| crystal | symmetry | system | theory | remark | result |
|---|---|---|---|---|---|
| trigonal Zr2O | P-31m | - | r2SCAN | - | G-modulus 95.1 GPa; Young's modulus E 240 GPa; Poisson's ratio (μ) 0.26; ρ 6.91 g/cm³; hydrostatic bulk modulus 170 GPa; universal anisotropy 0.26 |
| cubic Ti4Co3IrAs4 | P-43m | - | HSE06 | - | cell parameter a 5.624 Å; ρ 8.032 g/cm³; mean NN distance 2.419 Å |
| rhombohedral SnGeS3 | R-3 | - | rVV10 | - | lowest optical phonon frequency at Γ (imaginary shown as negative) 64.45 cm-1 |
| monoclinic Zr4NiSi4 | C2/m | - | r2SCAN | metallic, and in good metals electrons carry most of the heat | Pugh's ductility index (B/G) 1.47; longitudinal wave velocity 7.10 km s⁻¹; shear wave velocity 4.24 km s⁻¹; mean sound speed 4.69 km s⁻¹; Debye temperature 546 K; κ_min 1.3 W/m·K |
| Mn3Ge | Pm-3n | - | r2SCAN | - | ωp 1.90 eV; Fermi-surface rms average of vF 1.87 ×10⁵ m/s; interconnect figure of merit ρλ 27.0 ×10⁻¹⁶ Ω m² |
| cubic Pd2Sc2O7 | Fd-3m | at T = 600 K | r2SCAN | - | lattice contribution to the thermal conductivity 6.0 W/m·K; lattice thermal conductivity without isotope scattering 6.1 W/m·K; κL at 100 nm grain size 3.9 W/m·K; lattice thermal diffusivity 1.7 mm²/s; CV 3.53 MJ/(m³ K); mode-heat-capacity-weighted average anharmonic linewidth as a percentage of frequency 4.7 |
| monoclinic Zn3Ta2O8 | C2/c | - | r2SCAN | - | E_form -2.44 eV per atom |
| triclinic AuSe2Br6 | P-1 | - | r²SCAN+rVV10 | - | electron effective mass for density of states calculations 2.4 m0; Nc at 300 K 9.4e+19 cm⁻³; energy separation to the next conduction band of the same spin 0.56 eV; effective mass (holes) 1.5 m0; DOS effective mass m*_DOS (holes) 3.0 m0; valence band effective density of states Nv at 300 K 1.3e+20 cm⁻³ |
| monoclinic ordered In0.5Ga0.5AlO3 | C2/c | - | r2SCAN | - | K0 125 GPa |
| triclinic Ca2Mn(PO4)2·2H2O | P-1 | at T = 600 K | r²SCAN+U | - | lattice thermal conductivity κL in the a direction 2.3 W/m·K; κL along b 2.0 W/m·K; κL along c 1.9 W/m·K |
| monoclinic Ag5In | C2/m | - | HSE06 | - | lowest optical phonon frequency at Γ (imaginary shown as negative) 60.61 cm-1 |
| Fe5Co2Ni | R3m | +2.4% biaxial strain in the (0001) plane | PBEsol | - | average volume per atom 11.4 Å3/atom |